Calculated properties

[r²SCAN] NaInS2 [R3m]: unit cell volume (hexagonal axes, Z = 3) = 255.8 Å³